| compound | symmetry | method | result |
|---|---|---|---|
| ZrTiS6 | Pm | rVV10 | volume of the unit cell (8 atoms) 162.4 Å³ |
| HfTa2Nb3C6 | Cm | PBEsol | volume of the unit cell (Z = 2) 268.0 Å³ |
| hcp Sc | P63/mmc | PET-OMAD-S (machine-learned potential) | volume of the unit cell (2 atoms) 47.26 Å³; volume per atom 23.63 Å³ |
| Be7HgPo4Te4 | C2 | r2SCAN | volume of the unit cell (Z = 2) 809.3 Å³ |
| Pb2GeSi5 | P3m1 | PET-OMat-S (machine-learned potential) | volume of the unit cell (8 atoms) 205.1 Å³; volume per atom 25.64 Å³ |
| Pb2HgO2Cl2 | C2/m | r2SCAN | volume of the unit cell (14 atoms) 311.8 Å³; volume per atom 22.27 Å³ |
| Cd2HgS2Se | Cm | LDA | volume of the unit cell 301.3 Å³; number of formula units Z 2 |
| KClF2 | R-3m | MS1 | volume of the unit cell (hexagonal axes) 283.2 Å³; number of formula units Z 3 |
| NaCaRuGe2 | C2/m | r2SCAN | volume of the unit cell 423.0 Å³; number of formula units Z 4 |
| zincblende BeO | - | CHGNet 0.3.0 (machine-learned potential) | volume of the unit cell (8 atoms) 56.05 Å³; volume per atom 7.006 Å³ |
| BP | P-6m2 | rVV10 | volume of the unit cell 66.65 Å³; number of formula units Z 2 |
| Li3BaGaTe4 | P-43m | PBEsol | volume of the unit cell (9 atoms) 293.1 Å³ |
| Sn4SiGe5 | Cm | r2SCAN | volume of the unit cell 541.4 Å³; number of formula units Z 2 |
| TaW4 | R-3m | HISS | volume of the unit cell (hexagonal axes) 241.2 Å³; number of formula units Z 3 |
| Li4PdHfO6 | C2 | r2SCAN | volume of the unit cell (Z = 2) 228.2 Å³ |
| CuMgAs | P4/nmm | PBEsol | volume of the unit cell (Z = 2) 100.4 Å³ |
| Fe2Ni12InGa | I4/mmm | PET-OMat-S (machine-learned potential) | volume of the unit cell 371.2 Å³; number of formula units Z 2 |
| ScHfFe4 | P63mc | r2SCAN | volume of the unit cell 174.6 Å³; number of atoms in the cell 12 |
| Nb5Ni | P4/mmm | AM05 | volume of the unit cell (6 atoms) 99.03 Å³ |
| Ga2AlN2As | Imm2 | PBEsol | volume of the unit cell 172.0 Å³; number of formula units Z 2; volume per atom 14.34 Å³ |
| HfMoSi | P-62m | r2SCAN | volume of the unit cell (Z = 3) 147.6 Å³; volume per atom 16.40 Å³ |
| GeSi2 | P3m1 | PET-OMat-S (machine-learned potential) | volume of the unit cell (Z = 4) 257.2 Å³ |
| GaN | - | revPBE+D3 | volume of the unit cell 45.92 Å³; number of atoms in the cell 4 |
| CdZn3O4 | P-4m2 | r2SCAN | volume of the unit cell 102.3 Å³; number of formula units Z 1; volume per atom 12.79 Å³ |
| LaPdGa | P-6m2 | r2SCAN | volume of the unit cell 69.11 Å³; number of atoms in the cell 3 |
| Co2SbAs5 | C2/m | PBE | volume of the unit cell 597.1 Å³; number of atoms in the cell 32 |
| MoVAl6 | P4/mmm | LDA | volume of the unit cell 114.3 Å³; number of atoms in the cell 8; volume per atom 14.29 Å³ |
| ferroelectric orthorhombic ZrO2 | - | r2SCAN | volume of the unit cell 136.7 Å³; number of formula units Z 4 |
| Ba2RhPdSn4 | Amm2 | r2SCAN | volume of the unit cell (Z = 2) 437.0 Å³ |
| InN | F-43m | WC | volume of the unit cell (8 atoms) 127.1 Å³; volume per atom 15.89 Å³ |
| Ni4IrTe4 | Fm-3m | PBEsol | volume of the unit cell (Z = 8) 1447 Å³; volume per atom 20.10 Å³ |
| In2AlAs2Sb | Imm2 | r2SCAN | volume of the unit cell 344.0 Å³; number of atoms in the cell 12 |